hexagonal lithium calcium borate in #176 | r²SCAN | unit cell volume (12 atoms): 136.6 Å³
tetragonal Li5RuRhSi3 in #119 | GGA-PBE | unit-cell volume (20 atoms): 320.4 Å³ | volume per atom: 16.02 Å³
orthorhombic MgCdSeS in #25 | LDA | cell volume (8 atoms): 156.1 Å³
monoclinic Ni13FeO14 in #12 | r2SCAN+U | cell volume: 516.3 Å³ | number of formula units Z: 2
tetragonal YRu2Si2 in #139 | GGA-PBEsol | cell volume V: 162.6 Å³ | number of formula units Z: 2
SrCd11Zn4S16 in I-42m | r2SCANh | unit cell volume: 1555 Å³ | number of formula units Z: 2
Ag19Te2 in P-4m2 | r2SCAN+rVV10 | unit cell volume (Z = 1): 403.0 Å³ | volume per atom: 19.19 Å³
Heusler HfCu2Al in Fm-3m | PET-OMAD-S (machine-learned potential) | cell volume: 231.2 Å³ | number of formula units Z: 4
Sn3IrI3 in I4132 | r²SCAN | cell volume V: 1758 Å³ | number of formula units Z: 8 | volume per atom: 31.40 Å³
NaSrSb in P63/mmc | HSE06 | unit-cell volume (Z = 2): 190.7 Å³
tetragonal MgTaIr2 in #139 | r²SCAN | unit-cell volume: 123.1 Å³ | number of atoms in the cell: 8 | volume per atom: 15.39 Å³
tetragonal LiCuSc2Se4 in #121 | HSE12 | volume of the unit cell: 406.4 Å³ | number of atoms in the cell: 16 | volume per atom: 25.40 Å³
Li2CdGeO4 in I-4 | r²SCAN | volume of the conventional unit cell: 189.9 Å³ | number of formula units Z: 2 | volume per atom: 11.87 Å³
orthorhombic WMo2O7 in #19 | r2SCAN+rVV10 | cell volume: 450.8 Å³ | number of atoms in the cell: 40 | volume per atom: 11.27 Å³
tetragonal Li2HgI4 in #111 | LDA | cell volume: 232.3 Å³ | number of atoms in the cell: 7 | volume per atom: 33.18 Å³
monoclinic Hf3Zr5S4 in #8 | PET-OMat-S (machine-learned potential) | unit-cell volume (24 atoms): 479.3 Å³
Ta2GeP in Pc | r²SCAN | conventional cell volume: 133.4 Å³ | number of formula units Z: 2
monoclinic PuVCl6 in #12 | r2SCAN+U+rVV10 | cell volume (Z = 2): 413.8 Å³ | volume per atom: 25.86 Å³
cubic Cs2NaAlF6 in #225 | LDA | volume of the unit cell (Z = 4): 591.3 Å³
cubic MgNi2Ga in #225 | MACE-MPA-0 (machine-learned potential) | unit-cell volume: 209.1 Å³ | number of atoms in the cell: 16
Pd9Si2 in Pnma | r²SCAN | volume of the conventional unit cell: 640.2 Å³ | number of atoms in the cell: 44
cubic MgSiNi3 in #221 | revPBE | unit cell volume: 77.51 Å³ | number of atoms in the cell: 5
orthorhombic GaAl3N4 in #31 | r²SCAN | volume of the unit cell: 170.4 Å³ | number of formula units Z: 2
rhombohedral BaBi2O4 in #166 | MACE-MPA-0+D3(BJ) (machine-learned potential) | unit cell volume (hexagonal axes, Z = 3): 432.7 Å³ | volume per atom: 20.61 Å³